Q: What does r2SCAN give for LaRh3CuP [P-6m2]?
A: The unit cell volume (Z = 1) is 98.04 Å³ and the volume per atom is 16.34 Å³.

Q: What does TM give for NiSe [P4_2/mmc, no. 131]?
A: The unit cell volume (Z = 2) is 72.53 Å³.